| formula | space group | case | theory | result |
|---|---|---|---|---|
| Zr4VMo5Ir2 | Amm2 | +1.2% shear strain between [100] and [001] | PBEsol+DMFT | Sommerfeld coefficient γ 26.68 mJ/(mol K²) |
| Zr5TiIn6 | No. 71 | - | r²SCAN | E above hull 8 meV/atom; atomisation energy per atom 4.36 eV atom⁻¹; density of states at the Fermi level 0.58 per eV per atom; unenhanced Sommerfeld coefficient γ 16.3 mJ/(mol K²); density ρ 7.67 g/cm³ |
| Rh2CuIn3 | No. 65 | - | PBEsol+DMFT | Sommerfeld coefficient γ 5.940 mJ/(mol K²) |
| Pt4NiAu | No. 123 | - | PBEsol+DMFT | Sommerfeld coefficient γ 28.842 mJ/(mol K²) |